DFT results

According to MACE-MPA-0 (machine-learned potential), TaNb2AlCN3 in Pmm2 has a unit cell volume (Z = 1) of 85.40 Å³ and a volume per atom of 10.67 Å³.

According to PET-OMAD-S (machine-learned potential), Al$_{3}$GaIn$_{2}$P$_{3}$As$_{3}$ in Cm, #8 has a unit cell volume of 556.5 Å³, a number of atoms in the cell of 24 and a volume per atom of 23.19 Å³.

At the r²SCAN level, B33 ZrNi in Cmcm shows a cell volume (8 atoms) of 132.3 Å³.

At the rigid-ion Morse (force field) level, rutile tin(IV) oxide shows a cell volume V of 71.80 Å³ and a number of formula units Z of 2.

According to PET-OMAD-S (machine-learned potential), TaP (tantalum monophosphide) in P6$_{3}$/mmc, #194 has a cell volume (4 atoms) of 61.58 Å³.

According to PET-OMAD-S (machine-learned potential), intermetallic Au$_{5}$Ag in Cmmm, #65 has a conventional cell volume of 202.5 Å³, a number of atoms in the cell of 12 and a volume per atom of 16.88 Å³.

At the GGA-PBEsol level, YCu4Zn2 in I4/mmm shows a cell volume (Z = 2) of 198.3 Å³.

According to r²SCAN, MoTaLaNaO$_{6}$ in P2$_{1}$, #4 has a cell volume V of 253.0 Å³ and a number of atoms in the cell of 20.

According to r²SCAN, Ta$_{4}$Zr$_{4}$SiGe$_{3}$ in Pm, #6 has a volume of the conventional unit cell of 220.1 Å³, a number of atoms in the cell of 12 and a volume per atom of 18.34 Å³.

According to GGA-PBEsol, intermetallic MgYScPt$_{2}$ in I$\bar{4}$m2, #119 has a unit cell volume of 202.9 Å³ and a number of atoms in the cell of 10.

At the GFN1-xTB (tight binding) level, SnSi$_{4}$C$_{5}$ in R3m, #160 shows a unit cell volume (hexagonal axes, 30 atoms) of 349.0 Å³ and a volume per atom of 11.63 Å³.

According to GGA-PBEsol, the copper vanadium oxide CuVO$_{3}$ in Cmcm, #63 has a cell volume of 273.3 Å³ and a number of formula units Z of 4.

According to SevenNet-0 (machine-learned potential), RbInMo$_{2}$O$_{8}$ (rubidium indium molybdate) in P$\bar{3}$m1, #164 has a cell volume V of 241.8 Å³ and a number of atoms in the cell of 12.

According to GGA-PBEsol, PdFeTe2Se2 in P2/m has a conventional cell volume of 125.2 Å³ and a number of formula units Z of 1.

At the r²SCAN level, chalcopyrite CuGaS2 in I-42d shows a unit cell volume of 297.6 Å³, a number of formula units Z of 4 and a volume per atom of 18.60 Å³.

At the PET-OMAD-S (machine-learned potential) level, intermetallic Nb$_{6}$AlAu in Pm$\bar{3}$, #200 shows a cell volume of 137.2 Å³, a number of formula units Z of 1 and a volume per atom of 17.15 Å³.